Crystal & Symmetry & Case & Functional & Remark & Result \\
\hline
Sc$_2$AuAl$_3$ & R$\bar{3}$m, No. 166 & - & r2SCAN meta-GGA & - & magnetisation 0.055 T; spin polarisation at Fermi level 14 % \\
tetragonal lanthanum vanadate & I4$_1$/amd, No. 141 & interstitial hydrogen & r2SCAN with HSE06 band edges & - & transition level above valence band (+1/0) 3.55 eV; transition level below conduction band (+1/0) 1.03 eV \\
Sr$_3$LaZnRuO$_8$ & Amm2, No. 38 & - & r2SCAN meta-GGA & has imaginary modes; without LO-TO splitting & top optical phonon 771 cm-1 \\
Hf2SiO & P63/mmc & +1.5% biaxial strain in the (0001) plane, other dimensions held & HSE06 hybrid DFT & - & lowest optical phonon at the zone centre (negative if imaginary) 56.18 cm⁻¹ \\
BePb$_3$S$_4$ & I$\bar{4}$2m, No. 121 & - & mTASK & - & hole mass (harmonic mean over directions) 0.495 m_e \\
NiPtZn$_2$ & Fm$\bar{3}$m, No. 225 & - & r2SCAN meta-GGA & - & calculated band gap with spin-orbit coupling 0.00 eV \\
LiYSSe & R3m, No. 160 & - & PET-OMAD-S+D3(BJ) (machine-learned potential) & - & bulk modulus 53 GPa \\
Rh$_{10}$SnPb & C2/m, No. 12 & -1% uniaxial strain along [100] & PET-OMat-S (machine-learned potential) & - & lowest optical phonon at the zone centre (negative if imaginary) 69.66 cm⁻¹ \\
ZnNpO$_4$ & Cmmm, No. 65 & - & HSE06 hybrid DFT & - & calculated least direct gap 3.26 eV \\
Li2UTe3 & C2/m & - & r2SCAN+rVV10 & - & plasma frequency 0.42 eV; rms Fermi velocity 1.20 ×10⁵ m/s; resistivity times mean free path 360 ×10⁻¹⁶ Ω m²; lowest plasma frequency 0.24 eV; highest plasma frequency 0.58 eV; resistivity times mean free path along best axis 209 ×10⁻¹⁶ Ω m² \\
Al4SnGeTe2 & I-4 & +2.4% uniaxial strain along [110] & r2SCAN+D3(BJ) & - & calculated smallest direct gap 1.097 eV \\
K(HF)(H$_2$PO$_4$) & P2$_1$/c, No. 14 & - & DD-r2SCANH & - & calculated band gap 10.87 eV \\